{"compound": "Ba₂Sr₂In₃", "space_group": "R3̄m, #166", "method": "r²SCAN", "hull distance [meV atom⁻¹]": 49, "cohesive energy of the solid [eV per atom]": 2.59, "Fermi-level density of states [per eV per atom]": 0.49, "bare Sommerfeld coefficient [mJ/(mol K²)]": 8.12, "theoretical density [g/cm³]": 4.62}
{"compound": "Ti₃Nb₂Mo₃", "space_group": "Immm, #71", "method": "r²SCAN", "hull distance [meV atom⁻¹]": 60, "cohesive energy of the solid [eV per atom]": 5.52, "Fermi-level density of states [per eV per atom]": 1.27, "bare Sommerfeld coefficient [mJ/(mol K²)]": 24.00, "theoretical density [g/cm³]": 7.79}
{"compound": "ZrCo₅P₂", "space_group": "Immm, #71", "method": "r²SCAN", "hull distance [meV atom⁻¹]": 146, "cohesive energy of the solid [eV per atom]": 5.03, "Fermi-level density of states [per eV per atom]": 0.51, "bare Sommerfeld coefficient [mJ/(mol K²)]": 9.60, "theoretical density [g/cm³]": 7.92}
{"compound": "CaY4In5", "space_group": "P4/mmm", "method": "r²SCAN", "hull distance [meV atom⁻¹]": 17, "cohesive energy of the solid [eV per atom]": 3.65, "Fermi-level density of states [per eV per atom]": 0.55, "bare Sommerfeld coefficient [mJ/(mol K²)]": 13.0, "theoretical density [g/cm³]": 6.00}
{"compound": "Ti₆Co₅Ga", "space_group": "Immm, #71", "method": "r²SCAN", "hull distance [meV atom⁻¹]": 32, "cohesive energy of the solid [eV per atom]": 4.95, "Fermi-level density of states [per eV per atom]": 0.71, "bare Sommerfeld coefficient [mJ/(mol K²)]": 20.2, "theoretical density [g/cm³]": 6.56}
{"compound": "La₃In₂Ga₄", "space_group": "C2/m, #12", "method": "r²SCAN", "hull distance [meV atom⁻¹]": 35, "cohesive energy of the solid [eV per atom]": 3.84, "Fermi-level density of states [per eV per atom]": 0.43, "bare Sommerfeld coefficient [mJ/(mol K²)]": 9.18, "theoretical density [g/cm³]": 6.59}
{"compound": "YMnRu", "space_group": "Imma, #74", "method": "r²SCAN", "hull distance [meV atom⁻¹]": 0.0, "cohesive energy of the solid [eV per atom]": 4.84, "Fermi-level density of states [per eV per atom]": 0.71, "bare Sommerfeld coefficient [mJ/(mol K²)]": 4.98, "theoretical density [g/cm³]": 7.50}
{"compound": "Ba₂MgZn₃Al₄", "space_group": "P4̄m2, #115", "method": "r²SCAN", "hull distance [meV atom⁻¹]": 51, "cohesive energy of the solid [eV per atom]": 2.67, "Fermi-level density of states [per eV per atom]": 0.44, "bare Sommerfeld coefficient [mJ/(mol K²)]": 10.4, "theoretical density [g/cm³]": 4.26}